Simulation summary

Calculations on AgCu5P in P4/mmm with vdW-DF3-opt2 yield a unit-cell volume (Z = 1) of 92.41 Å³.
Calculations on FeGa₃La₄O₁₂ in P1̄ with r2SCAN+U yield a unit cell volume (20 atoms) of 238.8 Å³ and a volume per atom of 11.94 Å³.
Calculations on FeGeMgO₄ in Pnma with r2SCAN+U yield a unit cell volume (28 atoms) of 315.8 Å³.
Calculations on Y5UN6 in C2/m with r²SCAN yield a unit-cell volume of 349.0 Å³ and a number of atoms in the cell of 24.
Calculations on Sb3As in R-3m with r2SCAN+rVV10 yield a unit-cell volume (hexagonal axes, Z = 3) of 317.5 Å³.
Calculations on MoN₅Nb₄ in Amm2 with MACE-MPA-0 (machine-learned potential) yield a cell volume V (Z = 2) of 214.6 Å³ and a volume per atom of 10.73 Å³.
With MACE-MPA-0 (machine-learned potential), we obtain for Co4Ni5 in I4/mmm a cell volume V (Z = 2) of 197.0 Å³.
With r²SCAN, we obtain for Ag₂Au₂Nb in Cm a volume of the unit cell of 173.3 Å³ and a number of formula units Z of 2.
With PET-OMat-S+D3(BJ) (machine-learned potential), we obtain for Mo₄Se₁₀W in Cm a unit cell volume of 592.7 Å³, a number of formula units Z of 2 and a volume per atom of 19.76 Å³.
Calculations on AlBW₄ in I422 with HSE yield a unit-cell volume of 163.5 Å³ and a number of formula units Z of 2.
Calculations on Sn₃Te₄ in R3̄m with HSE yield a unit cell volume (hexagonal axes, Z = 3) of 678.3 Å³.
Calculations on O₄SiZn₂ phase II with r2SCAN+rVV10 yield a unit cell volume (Z = 4) of 314.2 Å³.
Calculations on Au₃F₇Ru in Imm2 with GGA-PBEsol yield a cell volume V of 353.3 Å³, a number of atoms in the cell of 22 and a volume per atom of 16.06 Å³.
With HSEsol, we obtain for Al₂As₂InSb in Cm a unit cell volume of 312.4 Å³, a number of atoms in the cell of 12 and a volume per atom of 26.04 Å³.
With GGA-PBEsol, we obtain for C₂GaV in P6₃mc a unit-cell volume of 96.11 Å³ and a number of atoms in the cell of 8.
With GGA-PBEsol, we obtain for FeSi in Fm3̄m (remark: not the ground state) a conventional cell volume of 100.1 Å³ and a number of atoms in the cell of 8.
With MACE-MPA-0 (machine-learned potential), we obtain for Co4HfZrSi4 in C2/m a conventional cell volume of 270.6 Å³ and a number of atoms in the cell of 20.
With PET-MAD-S 1.6 (machine-learned potential), we obtain for VWCS in R3m a unit cell volume (hexagonal axes, 12 atoms) of 150.4 Å³.
With GGA-PBE, we obtain for alpha-PbO2-type GeO₂ in Pbcn a volume of the unit cell (Z = 4) of 114.5 Å³.
With r²SCAN, we obtain for PbSnZnTe3 in Imm2 a conventional cell volume (Z = 2) of 363.9 Å³.
Calculations on Co₂Sc₂Zr₃ in P1̄ with GGA-PBEsol yield a volume of the unit cell of 132.1 Å³ and a number of formula units Z of 1.
Calculations on rock-salt NZr with GGA-PBE yield a cell volume V of 98.11 Å³ and a number of formula units Z of 4.
Calculations on CoGeNi₃Si₃ in R3 with r²SCAN yield a unit cell volume (hexagonal axes, Z = 3) of 270.7 Å³.
Calculations on CoFe in R3̄m with GGA-PBEsol yield a volume of the conventional unit cell (hexagonal axes, Z = 3) of 65.26 Å³.
With r2SCAN+rVV10, we obtain for Br₃ISn₂ in C2/m a unit cell volume (24 atoms) of 834.0 Å³.
With MACE-MPA-0 (machine-learned potential), we obtain for Sr2PbO4-type Cd₂O₄Sn a volume of the unit cell (14 atoms) of 184.8 Å³.
With LAK, we obtain for GePb in P3m1 a unit cell volume (6 atoms) of 201.7 Å³ and a volume per atom of 33.62 Å³.
With MACE-MPA-0 (machine-learned potential), we obtain for Ni₃Ti₂ in I4/mmm a unit cell volume (Z = 2) of 130.6 Å³ and a volume per atom of 13.06 Å³.
Calculations on Sc in Fm-3m with PET-OMat-S (machine-learned potential) yield a unit cell volume of 98.63 Å³, a number of atoms in the cell of 4 and a volume per atom of 24.66 Å³.
With GGA-PBEsol, we obtain for Bi₃CsSn₄ in P4/mmm a volume of the conventional unit cell (Z = 1) of 290.6 Å³.
Calculations on Cs₂ORb₄Te₂ in C2/m with GGA-PBEsol yield a unit cell volume of 677.0 Å³, a number of atoms in the cell of 18 and a volume per atom of 37.61 Å³.
Calculations on CdZnSe2 in R3m with Stillinger-Weber (force field) yield a unit cell volume (hexagonal axes) of 300.9 Å³ and a number of atoms in the cell of 12.